Ba4ZrRu3O12 in R-3m was studied in r2SCAN, where its vibrational entropy (50 K) equals 46 J/(mol K), its vibrational entropy (100 K) equals 142 J/(mol K), its vibrational entropy (200 K) equals 328 J/(mol K), its vibrational entropy (298 K) equals 476 J/(mol K), its vibrational entropy (600 K) equals 788 J/(mol K) and its vibrational entropy (1000 K) equals 1034 J/(mol K). Within r2SCAN+rVV10, MgMnSe2 in R3m is found to have a vibrational entropy (50 K) of 21.2 J/(mol K), a vibrational entropy (100 K) of 52.8 J/(mol K), a vibrational entropy (200 K) of 104.8 J/(mol K), a vibrational entropy (298 K) of 140.8 J/(mol K), a vibrational entropy (600 K) of 207.6 J/(mol K) and a vibrational entropy (1000 K) of 258.0 J/(mol K). Fe(PO4)F in C2/c was studied in r2SCAN+U, where its vibrational entropy (50 K) equals 9.1 J/(mol K), its vibrational entropy (100 K) equals 32.9 J/(mol K), its vibrational entropy (200 K) equals 85.4 J/(mol K), its vibrational entropy (298 K) equals 130.9 J/(mol K), its vibrational entropy (600 K) equals 230.3 J/(mol K) and its vibrational entropy (1000 K) equals 312.9 J/(mol K). Bi2GeO5 in #36 was studied in r2SCAN, where its vibrational entropy (50 K) equals 24.8 J/(mol K), its vibrational entropy (100 K) equals 67.2 J/(mol K), its vibrational entropy (200 K) equals 142.4 J/(mol K), its vibrational entropy (298 K) equals 200.8 J/(mol K), its vibrational entropy (600 K) equals 323.2 J/(mol K) and its vibrational entropy (1000 K) equals 420.8 J/(mol K). Within r2SCAN+rVV10, ordered Ga0.75Al0.25Sb in #215 is found to have a vibrational entropy (50 K) of 10.8 J/(mol K), a vibrational entropy (100 K) of 27.8 J/(mol K), a vibrational entropy (200 K) of 54.6 J/(mol K), a vibrational entropy (298 K) of 72.8 J/(mol K), a vibrational entropy (600 K) of 106.6 J/(mol K) and a vibrational entropy (1000 K) of 131.8 J/(mol K). rubidium tetraperoxotantalate (Rb3Ta(O2)4) in #121 was studied in r2SCAN, where its vibrational entropy (50 K) equals 55 J/(mol K), its vibrational entropy (100 K) equals 132 J/(mol K), its vibrational entropy (200 K) equals 252 J/(mol K), its vibrational entropy (298 K) equals 341 J/(mol K), its vibrational entropy (600 K) equals 524 J/(mol K) and its vibrational entropy (1000 K) equals 670 J/(mol K). Pa2PbO6 in #164 was studied in r2SCAN, where its vibrational entropy (50 K) equals 26.1 J/(mol K), its vibrational entropy (100 K) equals 72.9 J/(mol K), its vibrational entropy (200 K) equals 159.3 J/(mol K), its vibrational entropy (298 K) equals 228.6 J/(mol K), its vibrational entropy (600 K) equals 369.0 J/(mol K) and its vibrational entropy (1000 K) equals 480.6 J/(mol K). Within r2SCAN, SnCs2As2O6 in #164 is found to have a vibrational entropy (50 K) of 42 J/(mol K), a vibrational entropy (100 K) of 103 J/(mol K), a vibrational entropy (200 K) of 209 J/(mol K), a vibrational entropy (298 K) of 292 J/(mol K), a vibrational entropy (600 K) of 461 J/(mol K) and a vibrational entropy (1000 K) of 595 J/(mol K). NASICON-type TlTi2P3O12 was studied in r2SCAN, where its vibrational entropy (50 K) equals 38 J/(mol K), its vibrational entropy (100 K) equals 97 J/(mol K), its vibrational entropy (200 K) equals 220 J/(mol K), its vibrational entropy (298 K) equals 326 J/(mol K), its vibrational entropy (600 K) equals 569 J/(mol K) and its vibrational entropy (1000 K) equals 778 J/(mol K). Within r2SCAN+rVV10, Ge3TeSe2 in P3m1 is found to have a vibrational entropy (50 K) of 39.6 J/(mol K), a vibrational entropy (100 K) of 106.2 J/(mol K), a vibrational entropy (200 K) of 197.4 J/(mol K), a vibrational entropy (298 K) of 255.0 J/(mol K), a vibrational entropy (600 K) of 358.2 J/(mol K) and a vibrational entropy (1000 K) of 433.8 J/(mol K). Within r2SCAN+rVV10, AgSn2As3 in Cc is found to have a vibrational entropy (50 K) of 43.2 J/(mol K), a vibrational entropy (100 K) of 99.6 J/(mol K), a vibrational entropy (200 K) of 184.2 J/(mol K), a vibrational entropy (298 K) of 240.0 J/(mol K), a vibrational entropy (600 K) of 342.0 J/(mol K) and a vibrational entropy (1000 K) of 418.2 J/(mol K). Within r2SCAN+rVV10, ZrSnSeS3 in Pmn21 is found to have a vibrational entropy (50 K) of 27.6 J/(mol K), a vibrational entropy (100 K) of 70.8 J/(mol K), a vibrational entropy (200 K) of 146.4 J/(mol K), a vibrational entropy (298 K) of 199.2 J/(mol K), a vibrational entropy (600 K) of 299.4 J/(mol K) and a vibrational entropy (1000 K) of 375.0 J/(mol K). Within r2SCAN, HfTi3N4 in Cmmm is found to have a vibrational entropy (50 K) of 4.8 J/(mol K), a vibrational entropy (100 K) of 27.2 J/(mol K), a vibrational entropy (200 K) of 86.4 J/(mol K), a vibrational entropy (298 K) of 140.0 J/(mol K), a vibrational entropy (600 K) of 259.2 J/(mol K) and a vibrational entropy (1000 K) of 356.0 J/(mol K). ScSe2 in #12 was studied in r2SCAN, where its vibrational entropy (50 K) equals 9.9 J/(mol K), its vibrational entropy (100 K) equals 34.5 J/(mol K), its vibrational entropy (200 K) equals 75.0 J/(mol K), its vibrational entropy (298 K) equals 102.3 J/(mol K), its vibrational entropy (600 K) equals 153.0 J/(mol K) and its vibrational entropy (1000 K) equals 190.8 J/(mol K). Within r2SCAN+rVV10, HgK4As2 in #166 is found to have a vibrational entropy (50 K) of 64.4 J/(mol K), a vibrational entropy (100 K) of 149.1 J/(mol K), a vibrational entropy (200 K) of 257.6 J/(mol K), a vibrational entropy (298 K) of 324.8 J/(mol K), a vibrational entropy (600 K) of 445.2 J/(mol K) and a vibrational entropy (1000 K) of 534.1 J/(mol K). Within r2SCAN+rVV10, Mn3PS8 in #166 is found to have a vibrational entropy (50 K) of 14 J/(mol K), a vibrational entropy (100 K) of 60 J/(mol K), a vibrational entropy (200 K) of 176 J/(mol K), a vibrational entropy (298 K) of 274 J/(mol K), a vibrational entropy (600 K) of 467 J/(mol K) and a vibrational entropy (1000 K) of 617 J/(mol K). AlNi2Tm2 in #71 was studied in r2SCAN, where its vibrational entropy (50 K) equals 22.0 J/(mol K), its vibrational entropy (100 K) equals 68.0 J/(mol K), its vibrational entropy (200 K) equals 137.5 J/(mol K), its vibrational entropy (298 K) equals 183.5 J/(mol K), its vibrational entropy (600 K) equals 268.5 J/(mol K) and its vibrational entropy (1000 K) equals 331.5 J/(mol K). Within r2SCAN, TaAgS3 in #63 is found to have a vibrational entropy (50 K) of 24.0 J/(mol K), a vibrational entropy (100 K) of 55.5 J/(mol K), a vibrational entropy (200 K) of 112.5 J/(mol K), a vibrational entropy (298 K) of 155.0 J/(mol K), a vibrational entropy (600 K) of 237.0 J/(mol K) and a vibrational entropy (1000 K) of 300.0 J/(mol K). UCa2K3Te6 in #12 was studied in r2SCAN+rVV10, where its vibrational entropy (50 K) equals 91 J/(mol K), its vibrational entropy (100 K) equals 229 J/(mol K), its vibrational entropy (200 K) equals 414 J/(mol K), its vibrational entropy (298 K) equals 529 J/(mol K), its vibrational entropy (600 K) equals 736 J/(mol K) and its vibrational entropy (1000 K) equals 887 J/(mol K). NaFeMo2O8 in C2/c was studied in r2SCAN+U, where its vibrational entropy (50 K) equals 25 J/(mol K), its vibrational entropy (100 K) equals 79 J/(mol K), its vibrational entropy (200 K) equals 184 J/(mol K), its vibrational entropy (298 K) equals 266 J/(mol K), its vibrational entropy (600 K) equals 442 J/(mol K) and its vibrational entropy (1000 K) equals 586 J/(mol K). Within r2SCAN+rVV10, InBiBa2S5 in #36 is found to have a vibrational entropy (50 K) of 49.5 J/(mol K), a vibrational entropy (100 K) of 128.7 J/(mol K), a vibrational entropy (200 K) of 250.2 J/(mol K), a vibrational entropy (298 K) of 332.1 J/(mol K), a vibrational entropy (600 K) of 484.2 J/(mol K) and a vibrational entropy (1000 K) of 597.6 J/(mol K). MnNbGe in #189 was studied in r2SCAN, where its vibrational entropy (50 K) equals 5.1 J/(mol K), its vibrational entropy (100 K) equals 24.0 J/(mol K), its vibrational entropy (200 K) equals 60.9 J/(mol K), its vibrational entropy (298 K) equals 87.6 J/(mol K), its vibrational entropy (600 K) equals 137.7 J/(mol K) and its vibrational entropy (1000 K) equals 175.5 J/(mol K). BiLa3O7 in #63 was studied in r2SCAN, where its vibrational entropy (50 K) equals 28 J/(mol K), its vibrational entropy (100 K) equals 85 J/(mol K), its vibrational entropy (200 K) equals 195 J/(mol K), its vibrational entropy (298 K) equals 279 J/(mol K), its vibrational entropy (600 K) equals 454 J/(mol K) and its vibrational entropy (1000 K) equals 590 J/(mol K). orthorhombic copper cadmium germanium selenide (Cu2CdGeSe4) was studied in r2SCAN, where its vibrational entropy (50 K) equals 48.0 J/(mol K), its vibrational entropy (100 K) equals 122.4 J/(mol K), its vibrational entropy (200 K) equals 235.2 J/(mol K), its vibrational entropy (298 K) equals 309.6 J/(mol K), its vibrational entropy (600 K) equals 445.6 J/(mol K) and its vibrational entropy (1000 K) equals 546.4 J/(mol K). Within r2SCAN, HoMoB4 in Pbam is found to have a vibrational entropy (50 K) of 3.6 J/(mol K), a vibrational entropy (100 K) of 17.4 J/(mol K), a vibrational entropy (200 K) of 51.6 J/(mol K), a vibrational entropy (298 K) of 84.6 J/(mol K), a vibrational entropy (600 K) of 166.2 J/(mol K) and a vibrational entropy (1000 K) of 237.0 J/(mol K). FeBr2·4H2O in #14 was studied in r2SCAN+U+rVV10, where its vibrational entropy (50 K) equals 38 J/(mol K), its vibrational entropy (100 K) equals 99 J/(mol K), its vibrational entropy (200 K) equals 204 J/(mol K), its vibrational entropy (298 K) equals 285 J/(mol K), its vibrational entropy (600 K) equals 459 J/(mol K) and its vibrational entropy (1000 K) equals 604 J/(mol K). K2Ni2(SO4)3 in P213 was studied in r2SCAN+U, where its vibrational entropy (50 K) equals 38 J/(mol K), its vibrational entropy (100 K) equals 124 J/(mol K), its vibrational entropy (200 K) equals 274 J/(mol K), its vibrational entropy (298 K) equals 390 J/(mol K), its vibrational entropy (600 K) equals 648 J/(mol K) and its vibrational entropy (1000 K) equals 868 J/(mol K). Within r2SCAN+U, ScNi2SbO6 in #146 is found to have a vibrational entropy (50 K) of 5 J/(mol K), a vibrational entropy (100 K) of 31 J/(mol K), a vibrational entropy (200 K) of 102 J/(mol K), a vibrational entropy (298 K) of 169 J/(mol K), a vibrational entropy (600 K) of 318 J/(mol K) and a vibrational entropy (1000 K) of 440 J/(mol K). Within r2SCAN, AlCu4 in #198 is found to have a vibrational entropy (50 K) of 12.5 J/(mol K), a vibrational entropy (100 K) of 48.5 J/(mol K), a vibrational entropy (200 K) of 112.0 J/(mol K), a vibrational entropy (298 K) of 156.0 J/(mol K), a vibrational entropy (600 K) of 239.5 J/(mol K) and a vibrational entropy (1000 K) of 302.5 J/(mol K). MnRb2Cl6 in #225 was studied in r2SCAN+U+rVV10, where its vibrational entropy (50 K) equals 53.1 J/(mol K), its vibrational entropy (100 K) equals 134.1 J/(mol K), its vibrational entropy (200 K) equals 256.5 J/(mol K), its vibrational entropy (298 K) equals 337.5 J/(mol K), its vibrational entropy (600 K) equals 489.6 J/(mol K) and its vibrational entropy (1000 K) equals 603.0 J/(mol K). Within r2SCAN, Lu2O4 in #12 is found to have a vibrational entropy (50 K) of 8.4 J/(mol K), a vibrational entropy (100 K) of 30.6 J/(mol K), a vibrational entropy (200 K) of 79.8 J/(mol K), a vibrational entropy (298 K) of 122.4 J/(mol K), a vibrational entropy (600 K) of 213.0 J/(mol K) and a vibrational entropy (1000 K) of 286.2 J/(mol K). Within r2SCAN+U, chromium arsenate (CrAsO4) in #62 is found to have a vibrational entropy (50 K) of 3.6 J/(mol K), a vibrational entropy (100 K) of 17.4 J/(mol K), a vibrational entropy (200 K) of 55.8 J/(mol K), a vibrational entropy (298 K) of 92.4 J/(mol K), a vibrational entropy (600 K) of 177.0 J/(mol K) and a vibrational entropy (1000 K) of 247.8 J/(mol K).